Calculated properties

Q: What does r²SCAN shifted to the HSE06 gap give for K₂BiIO₆ (#225)?
A: The coefficient of direct absorption for 589 nm light is 0.00 per μm and the limiting efficiency of a 0.5-micrometre-thick solar cell based on the direct absorption spectrum is 0.8 %.

Q: What does r2SCAN give for YZrNi₄ (#216)?
A: The average QTAIM charge of Y is 1.49 e, the average QTAIM charge of Zr is 1.39 e and the average QTAIM charge of Ni is -0.72 e.

Task: estimate the r²SCAN+rVV10 result for Rb₃SBr (#62).
Answer: average QTAIM atomic volume of Rb 30.8 Å³, average QTAIM atomic volume of S 46.1 Å³ and average QTAIM atomic volume of Br 48.4 Å³

Task: estimate the r²SCAN+U result for Pr2NiO4 (P42/ncm).
Answer: m*_DOS (electrons) 0.66 m_0, Nc at room temperature 1.3e+19 per cm³, CB1–CB2 separation within the CBM spin channel 0.31 eV, hole mass 1.1 m_0, hole DOS effective mass 4.3 m_0 and effective density of states in the valence band at room temperature 2.3e+20 per cm³

Task: estimate the r2SCAN result for Fe₄Ni (#87).
Answer: C11 290 GPa, C12 104 GPa, C13 167 GPa, C33 214 GPa, C44 120 GPa and C66 86.2 GPa

Task: estimate the r2SCAN result for Ga₂(HPO₃)₃ (#176) (at 600 K).
Answer: 50% quantile of the κL-weighted phonon frequency distribution 48 cm-1 and 90% quantile of the κL-weighted phonon frequency distribution 228 cm-1

Task: estimate the r2SCAN result for MgTiPd₂ (#65).
Answer: V/N 15.8 Å³ per atom

Task: estimate the HSE06 result for CaSiN2 (I-42d).
Answer: theoretical band-gap energy 5.40 eV
When CaSiN2 (orthorhombic, Pbca) is measured, the optical gap is 4.16 eV (powder, diffuse reflection spectrum).

Task: estimate the r2SCAN result for GaCrRhO₆ (#102).
Answer: shear modulus of elasticity 99.4 GPa, elastic modulus (E) 261 GPa, Poisson's ratio 0.31, mass density 5.96 g/cm^3, hydrostatic bulk modulus 229 GPa and universal anisotropy index A^U 2.6

Task: estimate the r2SCAN result for Cs₃SrPtBi (#31).
Answer: formation energy -0.51 eV atom⁻¹

Task: estimate the r²SCAN with HSE06 band edges result for the V_Zr defect in ordered Hf₀.₇₅Zr₀.₂₅O₂ (#1).
Answer: 0–0 transition energy for electron capture starting from charge state -3 3.92 eV, E_rel (e⁻ capture at q = -3) 1.53 eV, ⟨ħω⟩ (e⁻ capture, initial q = -3) 54 meV, S (Huang–Rhys, lower bound) for e⁻ capture at q = -3 28.2, classical electron capture barrier ΔEb (initial charge -3) 0.93 eV and peak emission energy Eem for electron capture at charge -3 (if radiative) 2.38 eV

Task: estimate the r2SCAN result for Ta₄Pd₃Au (#6).
Answer: mean Ta-site bond distance (CN = 7) 2.783 angstrom